Computed values

Crystal, Space group, System, Method, Remark, Result
cubic ZnSe, -, "Li incorporated on the Zn sublattice, in the growth limit that most favours this defect", r2SCAN with HSE06 band edges, -, formation energy with Fermi level at valence band top (charge +1) 1.47 eV; formation energy with Fermi level at valence band top (charge 0) 1.07 eV; formation energy with Fermi level at valence band top (charge -1) 1.18 eV
beta-ThCl4, -, "Li interstitial, in the growth limit that most favours this defect", r2SCAN+rVV10 with HSE06 band edges, further charges may be stable, formation energy with Fermi level at valence band top (charge +1) -3.87 eV; formation energy with Fermi level at valence band top (charge 0) 0.50 eV
BaNbSbO6, P-31c, "Sb vacancy, in the growth limit that most favours this defect", r2SCAN with HSE06 band edges, -, formation energy with Fermi level at valence band top (charge 0) 6.04 eV; formation energy with Fermi level at valence band top (charge -1) 8.27 eV; formation energy with Fermi level at valence band top (charge -2) 10.95 eV; formation energy with Fermi level at valence band top (charge -3) 14.16 eV; formation energy with Fermi level at valence band top (charge -4) 17.65 eV; formation energy with Fermi level at valence band top (charge -5) 21.14 eV
InGa2Te3, C2/m, "O incorporated on the Te sublattice, most favourable growth environment for this defect, position 4i, (x, y, z) = (0.47, 0, 0.68)", r2SCAN+rVV10 with HSE06 band edges, further charges may be stable, formation energy with Fermi level at valence band top (charge 0) 1.38 eV; formation energy with Fermi level at valence band top (charge -1) 2.79 eV; formation energy with Fermi level at valence band top (charge -2) 4.17 eV
BaMgTe2O7, Ama2, "N incorporated on the O sublattice, 4b site (0.25, 0.49, 0.96), under growth conditions most favorable to the defect", r2SCAN with HSE06 band edges, -, formation energy with Fermi level at valence band top (charge +3) 0.32 eV; formation energy with Fermi level at valence band top (charge +2) 1.30 eV; formation energy with Fermi level at valence band top (charge +1) 2.32 eV; formation energy with Fermi level at valence band top (charge 0) 4.05 eV; formation energy with Fermi level at valence band top (charge -1) 6.23 eV
monoclinic Sr2ScSbO6, -, "Sc vacancy, in the growth limit that most favours this defect", r2SCAN with HSE06 band edges, -, formation energy with Fermi level at valence band top (charge +2) 3.23 eV; formation energy with Fermi level at valence band top (charge +1) 4.12 eV; formation energy with Fermi level at valence band top (charge 0) 5.38 eV; formation energy with Fermi level at valence band top (charge -2) 7.75 eV; formation energy with Fermi level at valence band top (charge -3) 9.28 eV
Ca6SnO8, Fm-3m, "Al incorporated on the Sn sublattice, in the growth limit that most favours this defect", r2SCAN with HSE06 band edges, further charges may be stable, formation energy with Fermi level at valence band top (charge -1) 3.37 eV
ZrO2, Pca21, "interstitial F, in the growth that favours it most", r2SCAN with HSE06 band edges, -, formation energy with Fermi level at valence band top (charge +2) -0.28 eV; formation energy with Fermi level at valence band top (charge 0) 2.51 eV; formation energy with Fermi level at valence band top (charge -1) 3.87 eV
BaAuSF, Cmme, "La incorporated on the Ba sublattice, in the growth limit that most favours this defect", r2SCAN with HSE06 band edges, further charges may be stable, formation energy with Fermi level at valence band top (charge +1) -0.12 eV
La2ScAlO6, P21/c, "Al on Sc's site, in the growth that favours it most", r2SCAN with HSE06 band edges, -, formation energy with Fermi level at valence band top (charge +2) -0.65 eV
BaPdTe, I41md, "I incorporated on the Te sublattice, in the growth limit that most favours this defect", r2SCAN+rVV10 with HSE06 band edges, -, formation energy with Fermi level at valence band top (charge +1) 0.53 eV; formation energy with Fermi level at valence band top (charge 0) 1.59 eV
Mg4TiN4, P-1, "N self-interstitial, in the growth limit that most favours this defect", r2SCAN with HSE06 band edges, further charges may be stable, formation energy with Fermi level at valence band top (charge +1) 1.72 eV; formation energy with Fermi level at valence band top (charge 0) 2.84 eV; formation energy with Fermi level at valence band top (charge -1) 4.76 eV; formation energy with Fermi level at valence band top (charge -2) 7.60 eV
Al5C3N, P63/mmc, "P incorporated on the C sublattice, 2a site (0, 0, 0), most favorable growth conditions for the defect", r2SCAN with HSE06 band edges, -, formation energy with Fermi level at valence band top (charge +1) -0.33 eV; formation energy with Fermi level at valence band top (charge 0) 1.97 eV
InGa3N4, P3m1, "Mg incorporated on the Ga sublattice, 1b: 1/3, 2/3, 0.26, μi fixed by equilibrium with the host's decomposition phases", r2SCAN with HSE06 band edges, -, formation energy with Fermi level at valence band top (charge 0) 1.27 eV; formation energy with Fermi level at valence band top (charge -1) 1.41 eV
CaZn3O4, Cm, "Li incorporated on the Ca sublattice, in the growth limit that most favours this defect", r2SCAN with HSE06 band edges, -, formation energy with Fermi level at valence band top (charge +1) -0.11 eV; formation energy with Fermi level at valence band top (charge 0) 0.32 eV; formation energy with Fermi level at valence band top (charge -1) 1.56 eV
Zn4O(AsO4)2, P21/c, "Zn on As's site, site 4e at 0.34 0.5 0.73, in the growth that favours it most", r2SCAN with HSE06 band edges, -, formation energy with Fermi level at valence band top (charge +2) 4.34 eV; formation energy with Fermi level at valence band top (charge +1) 4.71 eV; formation energy with Fermi level at valence band top (charge 0) 5.31 eV; formation energy with Fermi level at valence band top (charge -2) 8.24 eV; formation energy with Fermi level at valence band top (charge -3) 10.38 eV
BaTa2O6, P-31m, "Ti incorporated on the Ta sublattice, in the growth limit that most favours this defect", r2SCAN with HSE06 band edges, further charges may be stable, formation energy with Fermi level at valence band top (charge 0) 1.86 eV; formation energy with Fermi level at valence band top (charge -1) 2.90 eV; formation energy with Fermi level at valence band top (charge -2) 8.29 eV
rutile TiO2, P42/mnm, "Ni incorporated on the Ti sublattice, in the growth limit that most favours this defect", r2SCAN with HSE06 band edges, further charges may be stable, formation energy with Fermi level at valence band top (charge 0) 1.71 eV; formation energy with Fermi level at valence band top (charge -1) 2.69 eV; formation energy with Fermi level at valence band top (charge -2) 3.88 eV; formation energy with Fermi level at valence band top (charge -4) 10.71 eV
KAu(IO3)4, C2, "K vacancy, in equilibrium with the phases into which the crystal would decompose", r2SCAN with HSE06 band edges, further charges may be stable, formation energy with Fermi level at valence band top (charge +1) 1.86 eV; formation energy with Fermi level at valence band top (charge 0) 1.36 eV; formation energy with Fermi level at valence band top (charge -1) 2.60 eV
SrAu2S2, I41/amd, "interstitial S, in the growth that favours it most", r2SCAN+rVV10 with HSE06 band edges, further charges may be stable, formation energy with Fermi level at valence band top (charge 0) 1.27 eV; formation energy with Fermi level at valence band top (charge -1) 3.63 eV; formation energy with Fermi level at valence band top (charge -2) 5.35 eV
inverse spinel Zn2SnO4, P4122, "Al incorporated on the Zn sublattice, 4a site (0, 0.22, 0), most favorable growth conditions for the defect", r2SCAN with HSE06 band edges, -, formation energy with Fermi level at valence band top (charge +1) -2.70 eV; formation energy with Fermi level at valence band top (charge 0) 0.53 eV
BaGa2As2, P21/c, "Sn incorporated on the As sublattice, Wyckoff 4e, fractional coordinates (0.24, 0.68, 0.05), defect formation energy minimized over allowed chemical potentials", r2SCAN+rVV10 with HSE06 band edges, -, formation energy with Fermi level at valence band top (charge -1) 1.52 eV
AgCd2GaS4, Pmn21, "Li on Cd's site, in the growth that favours it most", r2SCAN with HSE06 band edges, -, formation energy with Fermi level at valence band top (charge +1) 1.27 eV; formation energy with Fermi level at valence band top (charge 0) 0.87 eV; formation energy with Fermi level at valence band top (charge -1) 1.36 eV
Zn2TiO4, P4322, "interstitial O, in the growth that favours it most", r2SCAN with HSE06 band edges, -, formation energy with Fermi level at valence band top (charge 0) 2.86 eV; formation energy with Fermi level at valence band top (charge -1) 5.52 eV; formation energy with Fermi level at valence band top (charge -2) 8.48 eV
3R-MoTe2, R3m, "Nb incorporated on the Mo sublattice, in the growth limit that most favours this defect", r2SCAN+rVV10 with HSE06 band edges, -, formation energy with Fermi level at valence band top (charge 0) 0.33 eV; formation energy with Fermi level at valence band top (charge -1) 0.41 eV
NaY(PO4)F, C2/m, "N incorporated on the O sublattice, 8j site at (0.19, 0.32, 0.65), most favorable growth conditions for the defect", r2SCAN with HSE06 band edges, -, formation energy with Fermi level at valence band top (charge 0) 2.17 eV; formation energy with Fermi level at valence band top (charge -1) 5.10 eV
SnB2O3F2, P31m, "H interstitial, in the growth limit that most favours this defect", r2SCAN+rVV10 with HSE06 band edges, further charges may be stable, formation energy with Fermi level at valence band top (charge +1) -0.66 eV; formation energy with Fermi level at valence band top (charge 0) 3.33 eV; formation energy with Fermi level at valence band top (charge -1) 5.97 eV
CdAlSbS, R3m, "In on Cd's site, in the growth that favours it most", r2SCAN+rVV10 with HSE06 band edges, further charges may be stable, formation energy with Fermi level at valence band top (charge +1) 0.23 eV; formation energy with Fermi level at valence band top (charge -1) 2.22 eV
Nd(IO3)3, P21/c, "Eu on Nd's site, in equilibrium with the phases into which the crystal would decompose", r2SCAN with HSE06 band edges, -, formation energy with Fermi level at valence band top (charge +2) 0.50 eV; formation energy with Fermi level at valence band top (charge 0) 0.31 eV; formation energy with Fermi level at valence band top (charge -1) 3.52 eV; formation energy with Fermi level at valence band top (charge -2) 8.58 eV
Al4SiO8, C2/m, "interstitial Al, in the growth that favours it most", r2SCAN with HSE06 band edges, further charges may be stable, formation energy with Fermi level at valence band top (charge +3) -6.94 eV; formation energy with Fermi level at valence band top (charge +2) -2.61 eV
CaCl2-type PtO2, -, "H interstitial, in equilibrium with the host's decomposition products", r2SCAN with HSE06 band edges, further charges may be stable, formation energy with Fermi level at valence band top (charge +1) -0.50 eV
Ba2CaF6, Immm, "O incorporated on the F sublattice, position 8l, fractional coordinates 0, 0.23, 0.15, optimal growth conditions for incorporating the defect", r2SCAN with HSE06 band edges, -, formation energy with Fermi level at valence band top (charge +3) -1.60 eV; formation energy with Fermi level at valence band top (charge +2) -1.52 eV; formation energy with Fermi level at valence band top (charge +1) -0.65 eV; formation energy with Fermi level at valence band top (charge 0) 1.57 eV; formation energy with Fermi level at valence band top (charge -1) 5.64 eV